DFT results

Crystal & Space group & Functional & Result \\
\hline
rhombohedral Ti₇C₃ & No. 166 & r²SCAN & cell volume V (hexagonal axes, 30 atoms) 410.7 Å³; volume per atom 13.69 Å³ \\
ScGa3O6 & R3 & SevenNet-l3i5 (machine-learned potential) & unit cell volume (hexagonal axes) 316.1 Å³; number of atoms in the cell 30 \\
monoclinic AlAu₄Ag₄ & No. 8 & GGA-PBEsol & unit cell volume 298.6 Å³; number of formula units Z 2 \\
51R-SiC & R3m & MACE-MPA-0 (machine-learned potential) & unit-cell volume (hexagonal axes) 1078 Å³; number of formula units Z 51 \\
tetragonal PbBaGe₂O₆ & No. 123 & SevenNet-0 (machine-learned potential) & unit cell volume 122.5 Å³; number of atoms in the cell 10 \\
orthorhombic Hf₂PbCaO₆ & No. 25 & GGA-PBE & unit cell volume (10 atoms) 141.3 Å³; volume per atom 14.13 Å³ \\
cubic TiHfPb₂O₆ & No. 225 & r²SCAN & volume of the unit cell 522.1 Å³; number of formula units Z 4 \\
monoclinic ZnHgCdS₃ & No. 8 & r²SCAN & unit-cell volume (12 atoms) 281.4 Å³ \\
orthorhombic SnVTi₂ & No. 40 & r²SCAN & volume of the unit cell 277.4 Å³; number of formula units Z 4; volume per atom 17.34 Å³ \\
hexagonal ZnAuRh & No. 194 & r²SCAN & cell volume V (6 atoms) 89.22 Å³ \\
cubic LaMg₂Ba & No. 225 & LDA & volume of the unit cell (Z = 4) 520.9 Å³ \\
Ti2Sn & P63/mmc & GGA-PBEsol & unit cell volume 105.9 Å³; number of atoms in the cell 6 \\
rock-salt LaAs & - & r²SCAN & volume of the conventional unit cell (Z = 4) 238.5 Å³ \\
hexagonal ZrZnN₂ & No. 186 & r²SCAN & volume of the unit cell (8 atoms) 98.32 Å³ \\
trigonal PtTe₂ & No. 164 & rev-vdW-DF2 & cell volume V 78.95 Å³; number of formula units Z 1; volume per atom 26.32 Å³ \\
tetragonal Ir₃Ti₅ & No. 123 & SCAN+rVV10 & volume of the conventional unit cell 118.7 Å³; number of atoms in the cell 8 \\